Simulation summary

CdAs₂ [I4₁22, tetragonal], -2.4% biaxial strain in the (001) plane by PBEsol → frequency of the lowest Γ-point optical mode (negative values denote imaginary frequencies) 47.35 cm-1
LaAuGa [P6₃/mmc, hexagonal] by vdW-DF-C09 → frequency of the lowest Γ-point optical mode (negative values denote imaginary frequencies) 36.43 cm-1
GeSSe [P3m1] by PET-MAD-S 1.6+D3(BJ) (machine-learned potential) → frequency of the lowest Γ-point optical mode (negative values denote imaginary frequencies) 137.9 cm-1
HfP₂ [P6/mmm, hexagonal] by PBEsol → frequency of the lowest Γ-point optical mode (negative values denote imaginary frequencies) 108.2 cm-1
AlB2-type YB₂ [P6/mmm, hexagonal] by LDA → frequency of the lowest Γ-point optical mode (negative values denote imaginary frequencies) 360.2 cm-1
ZrGeC₂ [P3m1, trigonal] by PBEsol → frequency of the lowest Γ-point optical mode (negative values denote imaginary frequencies) 118.7 cm-1, direction-averaged lattice contribution to the thermal conductivity at 300 K 44.53 W/m-K, κ_L perpendicular to c at 300 K 52.77 W/m-K, lattice thermal conductivity κ_L along c at 300 K 28.07 W/m-K, directionally averaged lattice thermal conductivity at 300 K without isotope scattering 51.87 W/m-K
cubic Li₂S by PBEsol → frequency of the lowest Γ-point optical mode (negative values denote imaginary frequencies) 338.0 cm-1, direction-averaged lattice contribution to the thermal conductivity at 300 K 13.38 W/m-K, directionally averaged lattice thermal conductivity at 300 K without isotope scattering 13.95 W/m-K
Al₂Cu [P-3m1, trigonal], +0.5% uniaxial strain along [1-100] by revPBE → frequency of the lowest Γ-point optical mode (negative values denote imaginary frequencies) 153.4 cm-1
Ca₂N [R-3m, rhombohedral], +0.75% biaxial strain in the (0001) plane by revPBE → frequency of the lowest Γ-point optical mode (negative values denote imaginary frequencies) 163.7 cm-1
cubic BaF₂ [Fm-3m, cubic], at 8 GPa by PBEsol → frequency of the lowest Γ-point optical mode (negative values denote imaginary frequencies) 235.0 cm-1, direction-averaged lattice contribution to the thermal conductivity at 300 K 21.40 W/m-K, directionally averaged lattice thermal conductivity at 300 K without isotope scattering 21.56 W/m-K; vs experimental value: BaF2 (cubic, Fm-3m) at ambient pressure: thermal conductivity = 11.7 W/(m K) (286 K)
CoNiSn₂ [P4/mmm, tetragonal] by PBEsol → frequency of the lowest Γ-point optical mode (negative values denote imaginary frequencies) 65.68 cm-1
hcp Mg [P63/mmc], at 0.5 GPa by LDA → frequency of the lowest Γ-point optical mode (negative values denote imaginary frequencies) 133.0 cm-1